First-principles data

## dirubidium tetrachlorochromate (Rb2CrCl4) [P21/c]
r2SCAN+rVV10 results
density: 2.92 g cm⁻³
energy relative to competing phases: 49 meV atom⁻¹
crystal binding energy relative to isolated atoms: 3.46 eV atom⁻¹
lab value: Rb2CrCl4 (phase not stated): density = 2.91 g/cm³

## AlP on Si at +1% strain, cation first
r2SCAN results
remark: positive if it keeps its carrier in the second material
valence band offset: 1.39 eV
CB offset: -0.109 eV

## ZrTi2Si6 [Cmcm], compare: mixture
PBE against the same mixture results
energy above the competing phase assemblage with the Perdew-Burke-Ernzerhof functional: 13 meV atom⁻¹

## ScTaAlAs [Pm]
SCAN results
remark: doubtful: it includes the strain energy of another functional's geometry
formation enthalpy: -0.48 eV atom⁻¹

## Ti2CGa MAX phase [P63/mmc]
r2SCAN results
N(E) within ~0.2 eV of E_F: 0.330 states/eV per atom

## LiAgO2 [Pnma]
r2SCAN+rVV10 results
formation enthalpy: -0.84 eV atom⁻¹

## LiAlSi2O6 [P21]
r2SCAN results
formation enthalpy: -3.02 eV atom⁻¹
lab value: LiAlSi2O6 (α-spodumene, C2/c): formation enthalpy = -3047 kJ/mol (298 K)

## Rb5CuP2 [R-3m]
r2SCAN+rVV10 results
G-modulus: 8 GPa
elastic modulus (E): 21.3 GPa